DFT results

Mg2ZrFe9 in #166 by r²SCAN+SOC → magnetocrystalline anisotropy constant -1.30 MJ/m³, magnetic anisotropy ΔE -0.15 meV per magnetic atom, magnetization due to electron spin 1.46 T
Cu2MnSnSeS3 in #8 by r²SCAN+SOC → magnetocrystalline anisotropy constant 0.11 MJ/m³, magnetic anisotropy ΔE 0.11 meV per magnetic atom
ZrMnAu4 in #123 by r²SCAN+SOC → magnetocrystalline anisotropy constant 1.78 MJ/m³, magnetic anisotropy ΔE 1.2 meV per magnetic atom, anisotropy field Ba 11 T, magnetic hardness parameter κ 3.62, upper limit of the energy product 34 kJ/m³, magnetization due to electron spin 0.41 T
CuFeRh4Se8 in #216 by r²SCAN+SOC → magnetocrystalline anisotropy constant -0.060 MJ/m³, magnetic anisotropy ΔE -0.10 meV per magnetic atom
TiCrPd6 in P4/mmm by r²SCAN+SOC → magnetocrystalline anisotropy constant 0.083 MJ/m³, magnetic anisotropy ΔE 0.062 meV per magnetic atom
Li4BiMnO6 in #5 by r²SCAN+SOC → magnetocrystalline anisotropy constant 0.026 MJ/m³, magnetic anisotropy ΔE 0.019 meV per magnetic atom
brannerite-type MnV2O6 by r²SCAN+SOC → magnetocrystalline anisotropy constant 0.022 MJ/m³, magnetic anisotropy ΔE 0.014 meV per magnetic atom, magnetization due to electron spin 0.57 T
TiCr2B4 in #71 by r²SCAN+SOC → magnetocrystalline anisotropy constant 0.13 MJ/m³, magnetic anisotropy ΔE 0.025 meV per magnetic atom
SrFeGe3 in #107 by r²SCAN+SOC → magnetocrystalline anisotropy constant -1.01 MJ/m³, magnetic anisotropy ΔE -0.63 meV per magnetic atom
Cr3Ir5 in #139 by r²SCAN+SOC → magnetocrystalline anisotropy constant -17.2 MJ/m³, magnetic anisotropy ΔE -3.9 meV per magnetic atom
Zr3NbFe8 in #160 by r²SCAN+SOC → magnetocrystalline anisotropy constant 0.013 MJ/m³, magnetization due to electron spin 0.97 T
Rh3Pt5 in #123 by r²SCAN+SOC → magnetocrystalline anisotropy constant 1.70 MJ/m³, magnetic anisotropy ΔE 0.42 meV per magnetic atom, anisotropy field Ba 20 T, magnetic hardness parameter κ 6.89, upper limit of the energy product 9 kJ/m³, magnetization due to electron spin 0.21 T
V3Cr2Ga in #123 by r²SCAN+SOC → magnetocrystalline anisotropy constant -0.37 MJ/m³, magnetic anisotropy ΔE -0.037 meV per magnetic atom
MgMn2Br6 in #12 by r²SCAN+SOC → magnetocrystalline anisotropy constant 0.051 MJ/m³, magnetic anisotropy ΔE 0.038 meV per magnetic atom